{"formula": "Rb2Y2PtO6", "sg": "C2/m, no. 12", "xc": "DFT (r2SCAN)", "volume per atom [A^3/atom]": 17}
{"formula": "Cu2At3", "sg": "Imm2", "xc": "r²SCAN+rVV10", "R(450 nm) [%]": 15, "R(550 nm) [%]": 9, "R(633 nm) [%]": 8, "R(650 nm) [%]": 8}
{"formula": "TiTaHfAl5", "sg": "P4/mmm, no. 123", "xc": "PET-OMat-S (machine-learned potential)", "volume per atom [A^3/atom]": 17}
{"formula": "Na4MnNp3Se8", "sg": "R-3m, no. 166", "xc": "r²SCAN+rVV10", "mean net atomic charge of Na from Bader analysis [e]": 0.86, "mean net atomic charge of Mn from Bader analysis [e]": 1.20, "mean net atomic charge of Np from Bader analysis [e]": 1.83, "mean net atomic charge of Se from Bader analysis [e]": -1.27}
{"formula": "ScTiNbB6", "sg": "R3m, no. 160", "xc": "DFT (r2SCAN)", "volume per atom [A^3/atom]": 9}
{"formula": "SrCu3Ga2", "sg": "Cmcm, no. 63", "xc": "DFT (r2SCAN)", "calculated bandgap energy [eV]": 0.0}
{"formula": "Mo2Mn21C6", "sg": "Fm-3m, no. 225", "xc": "DFT (r2SCAN)", "elastic modulus c11 [GPa]": 300, "elastic modulus c12 [GPa]": 80.6, "elastic modulus c44 [GPa]": 117}
{"formula": "Eu2Rh3Ga9", "sg": "Cmcm, no. 63", "xc": "DFT (r2SCAN)", "maximum sphere-projected spin moment [Bohr magnetons]": 6.71, "stabilization energy of the best altermagnetic state over the best competing magnetic state [meV per magnetic atom]": 0.0}
{"formula": "AgCuGa2O4", "sg": "P-6m2, no. 187", "xc": "DFT (r2SCAN)", "root-mean-square displacement of silver along the c axis at 298 K [Å]": 0.064, "rms thermal displacement of Ag atoms normal to the c axis at 298 K [Å]": 0.095, "root-mean-square displacement of copper along the c axis at 298 K [Å]": 0.060, "rms thermal displacement of Cu atoms normal to the c axis at 298 K [Å]": 0.114, "root-mean-square displacement of gallium along the c axis at 298 K [Å]": 0.072, "rms thermal displacement of Ga atoms normal to the c axis at 298 K [Å]": 0.061}
{"formula": "FeRh4Zn2Sn", "sg": "P4/mmm", "xc": "DFT (LDA)", "enthalpy of formation [eV per atom]": -0.4}
{"formula": "CaGa2Br8", "sg": "C2/m, no. 12", "xc": "r²SCAN+rVV10", "ΔE_hull [meV atom⁻¹]": 6, "cohesion energy [eV per atom]": 3.13, "theoretical density [g/cm³]": 3.76}
{"formula": "Zn3TeS2", "sg": "Cc, no. 9", "case": "Zn vacancy defect (VZn), Wyckoff position 4a (0.04, 0.24, 0.5)", "xc": "r²SCAN with HSE06 band edges", "number of singly occupied orbitals in the +2 charge state": 0.00, "number of singly occupied orbitals in the -1 charge state": 1, "number of singly occupied orbitals in the -2 charge state": 0.00}
{"formula": "amorphous Si92Ta8 oxide", "xc": "DFT (r2SCAN)", "remark": "a learned potential made the glass", "energy of formation per atom [eV per atom]": -2.912}
{"formula": "ordered In0.75Ga0.25As", "sg": "P-4m2, no. 115", "case": "constrained to the In3GaSb4 lattice", "xc": "DFT (r2SCAN)", "softest optical mode frequency at q = 0 (negative if unstable) [1/cm]": 47.46}
{"formula": "rock-salt CsF", "sg": "Fm-3m", "xc": "DFT (r2SCAN)", "K0 [GPa]": 26, "experimental value": "bulk modulus = 23.5 GPa (rock-salt)"}
{"formula": "LaY2Rh3", "sg": "P-3m1", "xc": "DFT (r2SCAN)", "average volume of lanthanum atoms by Bader partitioning [Å^3]": 20.1, "average volume of yttrium atoms by Bader partitioning [Å^3]": 14.9, "average volume of rhodium atoms by Bader partitioning [Å^3]": 25.3}
{"formula": "face-centered cubic Al(111) on an orthorhombic Pd3B(010) substrate", "xc": "r²SCAN+rVV10", "W_sep [J m-2]": 3.93, "shortest interatomic distance across the interface [Å]": 2.51, "ΔΦ (Al relative to Pd3B) [eV]": -0.315}
{"formula": "BaSnTeO6", "sg": "P-31c, no. 163", "case": "CB electrons", "xc": "r²SCAN + spin-orbit coupling", "thermopower at 900 K for a doping level of 1e+18 cm⁻³ [uV/K]": -543, "thermopower at 900 K for a doping level of 1e+19 cm⁻³ [uV/K]": -347, "thermopower at 900 K for a doping level of 1e+20 cm⁻³ [uV/K]": -165}
{"formula": "BaPdAl2O5", "sg": "P2_1/c, no. 14", "xc": "DFT (r2SCAN)", "volume per atom [A^3/atom]": 15}
{"formula": "CaAu2SnSe4", "sg": "I222, no. 23", "case": "CB electrons", "xc": "r²SCAN + spin-orbit coupling", "thermopower at 600 K for a doping level of 1e+18 cm⁻³ [uV/K]": -541, "thermopower at 600 K for a doping level of 1e+19 cm⁻³ [uV/K]": -346, "thermopower at 600 K for a doping level of 1e+20 cm⁻³ [uV/K]": -177, "thermopower at 600 K for a doping level of 1e+21 cm⁻³ [uV/K]": -82}
{"formula": "Ca2PO3N", "sg": "Pnma, no. 62", "case": "positive charge carriers (holes)", "xc": "r²SCAN + spin-orbit coupling", "thermopower at 300 K for a doping level of 1e+18 cm⁻³ [uV/K]": 594, "thermopower at 300 K for a doping level of 1e+19 cm⁻³ [uV/K]": 396, "thermopower at 300 K for a doping level of 1e+20 cm⁻³ [uV/K]": 203, "thermopower at 300 K for a doping level of 1e+21 cm⁻³ [uV/K]": 62}
{"formula": "BaPuO4(OH)·H2O", "sg": "P-1", "xc": "DFT (r2SCAN)", "nearest-neighbour O–H distance [Å]": 0.97, "nearest-neighbour Pu–O distance [Å]": 1.86, "nearest-neighbour Ba–O distance [Å]": 2.65}
{"formula": "Zr8C3ON4", "sg": "R-3m", "xc": "DFT (r2SCAN)", "absorption cross section per unit volume of a small sphere in water from 400 to 700 nm [μm²/μm³]": 38, "absorption cross section per unit volume of a small sphere in water from 700 to 1350 nm [μm²/μm³]": 3.7}
{"formula": "Ti3Ni20B6", "sg": "Fm-3m, no. 225", "xc": "DFT (r2SCAN)", "volume per atom [A^3/atom]": 10}
{"formula": "Sc5MgIn3(10-10) slab", "sg": "P6_3/mcm, no. 193", "xc": "DFT (r2SCAN)", "adsorption energy of the undissociated H2 molecule with the r²SCAN meta-GGA [eV]": -0.24}
{"formula": "AuGeAs", "sg": "C2, no. 5", "xc": "DFT (r2SCAN)", "hole polaron coupling constant α": 0.077, "Fröhlich coupling constant αe": 0.054}
{"formula": "Fe5Ni6Ga", "sg": "Immm", "xc": "DFT (r2SCAN)", "principal EFG component Vzz at the Ga site [×10²¹ V/m²]": -0.58, "Ga-site field-gradient asymmetry parameter": 0.24, "magnitude of CQ(Ga) [MHz]": 2.42, "highest-frequency Ga NQR line [MHz]": 1.22}
{"formula": "Ga5As3S3", "sg": "Pmm2", "xc": "r²SCAN+rVV10", "calculated bandgap energy [eV]": 1.3}
{"formula": "Ba2UMnS2O4", "sg": "I4/mmm", "xc": "DFT (r2SCAN)", "volume per atom [A^3/atom]": 19}
{"formula": "Zn2CrWN4", "sg": "P3m1, no. 156", "case": "2/2 superlattice", "xc": "DFT-PBEsol", "electronic density of states near the Fermi level (within about 0.4 eV) [states/eV per atom]": 0.138}
{"formula": "Pd2Ir2S5", "sg": "Pc", "xc": "r²SCAN+rVV10", "volume per atom [A^3/atom]": 16}
{"formula": "V2FePt6", "sg": "P-62m, no. 189", "case": "neutral vanadium-on-Pt antisite (12-fold site), 27-atom supercell, elemental reference states", "xc": "DFT (r2SCAN)", "remark": "not the ground state; doubtful: it includes the strain energy of another functional's geometry", "E_form [eV]": -0.3}